r²SCAN gives Bi1 V2 in I4/mmm a cell volume V of 234.6 Å³, a number of atoms in the cell of 12 and a volume per atom of 19.55 Å³.

PET-OMAD-S (machine-learned potential) gives 4H-carborundum a cell volume V (8 atoms) of 82.81 Å³.

r²SCAN gives antifluorite disodium oxide a cell volume V of 167.7 Å³ and a number of atoms in the cell of 12.

LDA gives Na2 S3 Sb2 Te1 in Cm a cell volume V of 381.7 Å³ and a number of formula units Z of 2.

r²SCAN gives Ga1 La1 Zn1 in P63/mmc a cell volume V of 140.8 Å³ and a number of formula units Z of 2.

r²SCAN predicts that K3 Ne1 Sb1 in Pm-3m has a cell volume V of 168.6 Å³ and a number of atoms in the cell of 5.

LDA gives Hf1 Pt2 Zr3 in P4mm a cell volume V of 113.0 Å³ and a number of formula units Z of 1.

r²SCAN gives Bi1 Cs4 O12 Ta3 in Im-3m a cell volume V (40 atoms) of 577.1 Å³.

r2SCAN+rVV10 gives La1 Sb1 Te1 in P4/nmm a cell volume V (Z = 2) of 186.4 Å³.

r2SCAN+SOC gives Ag1 Pd2 Zr1 in P63/mmc a cell volume V (Z = 2) of 143.2 Å³.

r²SCAN predicts that Bi1 O6 Sb1 Sr1 in P312 has a cell volume V (Z = 1) of 137.5 Å³ and a volume per atom of 15.28 Å³.

r²SCAN gives Mg8 Si1 Sn2 in C2/m a cell volume V (Z = 2) of 505.6 Å³.

r²SCAN gives Ti2 V2 W3 in R-3m a cell volume V (hexagonal axes, Z = 3) of 319.8 Å³.

r²SCAN predicts that Hf5 N8 Sc3 in R-3m has a cell volume V (hexagonal axes, Z = 3) of 550.6 Å³.

rVV10 gives F2 Nb1 S2 in P-1 a cell volume V of 169.6 Å³, a number of atoms in the cell of 10 and a volume per atom of 16.96 Å³.

r2SCAN+rVV10 predicts that Ag1 Al1 Cd1 Mg1 S4 in I-4 has a cell volume V (16 atoms) of 356.8 Å³.

LDA gives Cs1 Rb1 S1 in F-43m a cell volume V of 457.4 Å³ and a number of atoms in the cell of 12.

HSE06 gives Br3 Cs2 K1 in P-3m1 a cell volume V of 270.9 Å³, a number of atoms in the cell of 6 and a volume per atom of 45.15 Å³.

r2SCAN+rVV10 predicts that Cs2 O2 Pb1 in P-1 has a cell volume V (20 atoms) of 552.4 Å³.

r²SCAN gives Cd1 Hg1 Te8 Zn6 in Cm a cell volume V of 966.3 Å³ and a number of formula units Z of 2.

r²SCAN gives Au6 Mg2 Sn1 in C2/m a cell volume V (Z = 2) of 328.9 Å³ and a volume per atom of 18.27 Å³.

PBEsol gives B3 C1 Hf3 in Cmcm a cell volume V (Z = 4) of 318.4 Å³.

HSE06+D3 predicts that Cl1 F47 Mo8 in I4mm has a cell volume V (Z = 2) of 2047 Å³.

PET-OMat-S (machine-learned potential) predicts that Si7 Sn1 in P-4m2 has a cell volume V of 176.4 Å³ and a number of formula units Z of 1.